Calculations on AlGa7As8 [#216] with r2SCAN+rVV10 yield a magnetic moment per formula unit of 0.00 μB.
Calculations on Y30CsN30 [#69] with r2SCAN+rVV10 yield a magnetic moment per formula unit of 0.00 μB.
With r²SCAN, we obtain for In5AgS8 [#216] a magnetic moment per formula unit of 0.00 μB.
Calculations on NaCl-type thorium monoselenide with GGA-PBEsol yield a magnetic moment per formula unit of 0.00 μB.
Calculations on 1T-NiTe2 [P-3m1] with r2SCAN+rVV10 yield a magnetic moment per formula unit of 0.00 μB.
With LDA, we obtain for RuMnW2 [#225] (remark: another spin order may be lower) a magnetic moment per formula unit of 1.05 μB.
Calculations on Ni2ZrAl [Fm-3m] with optB86b-vdW yield a magnetic moment per formula unit of 0.00 μB.
Calculations on Cr2Li3O5 [#1] with r2SCAN+U (remark: the magnetic order is undecided) yield a magnetic moment per formula unit of 5.0 μB.
With r²SCAN, we obtain for MnSr2BaPHF4 [#160] a magnetic moment per formula unit of 0.00 μB.
With LDA, we obtain for Cu3Au-type Pt3Mn a magnetic moment per formula unit of 4.07 μB.
With r²SCAN, we obtain for Pt3Ca5 [#140] a magnetic moment per formula unit of 0.00 μB.
With BLYP, we obtain for manganese aluminum [#123] (remark: other calculations of this phase find no net moment) a magnetic moment per formula unit of 2.24 μB.